Simulation summary

Y2IrO5 in P-1; r²SCAN; density: 7.33 g/cm³; energy above competing phases: 81 meV/atom; cohesive energy: 6.41 eV/atom
Cs2In3 in I4/mmm; HSE06 + SOC; undoped conductivity over relaxation time (300 K): 0.21 ×10¹⁸ per Ω m s; undoped conductivity over relaxation time (600 K): 1.9 ×10¹⁸ per Ω m s; undoped conductivity over relaxation time (900 K): 4.6 ×10¹⁸ per Ω m s
yttrium platinum arsenide Y2PtAs2 in P6_3mc, no. 186, (10-10) face, thickness t = 14.7 Å; HSE; calculated band gap: 0.00 eV
HfTiMoAu in P4mm; r²SCAN; states at the Fermi level: 0.75 per eV per atom
lanthanum yttrium selenide La2YSe3 in P-3m1, no. 164; r2SCAN+rVV10; absorption of a small sphere in water (400 to 700 nm): 42 μm²/μm³; absorption of a small sphere in water (700 to 1350 nm): 13 μm²/μm³
SmIr2Si2 in I4/mmm; r²SCAN; shear modulus: 115 GPa; Young's modulus: 285 GPa; Poisson ratio: 0.24; density: 11.7 g/cm³; hydrostatic bulk modulus: 178 GPa; universal anisotropy index: 0.18
magnesium copper arsenide MgCuAs in P4/nmm, no. 129, Mg-site Li; r2SCAN with HSE06 band edges (remark: Its formation energy is below zero at every Fermi level, so either the crystal takes up this defect in bulk, or a competing phase that would limit it isn't listed); transition level above valence band (0/-1): 0.01 eV; transition level below conduction band (0/-1): 0.22 eV
Y-Pd compound YPd7 in Fm-3m, no. 225; DFT-LDA; density of states within about 0.2 eV of the Fermi level: 1.079 states/eV per atom
C12H16Cl4N2Pd in C2/m, no. 12; r2SCAN+rVV10 shifted to the HSE06 gap; onset of direct absorption at 1 per μm: 4.18 eV; calculated onset above band gap: 0.68 eV; onset of direct absorption at 10 per μm: 4.80 eV; direct absorption at 589 nm: 0.00 per μm; efficiency of an ideal solar cell 0.5 μm thick by direct absorption: 0.2 %
U-Ru-Pt compound U4RuPt in P1, no. 1; r²SCAN; states at the Fermi level per eV per atom of its element (U 6d): 0.34; states at the Fermi level per eV per atom of its element (U 5f): 1.58; states at the Fermi level per eV per atom of its element (Ru 4d): 0.31; states at the Fermi level per eV per atom of its element (Pt 5d): 0.19
C7H11MnN2O4P in P2_1, no. 4; r2SCAN+rVV10; bulk over shear modulus: 1.97; longitudinal sound speed: 4.52 km/s; transverse sound speed: 2.49 km/s; mean sound speed: 2.77 km/s; Debye temperature: 394 K; minimum lattice thermal conductivity: 1.2 W/(m K)
orthorhombic PbBr2; B3LYP; energy of formation: -1.09 eV per atom [experiment: formation enthalpy -66.2 kcal/mol, or -0.957 eV/atom (PbCl2 type, 298 K)]